First-principles data

Within r2SCAN+rVV10, monoclinic Na4CuAuAs2 (C2/m) is found to have a volume of 21.0 Å³/atom.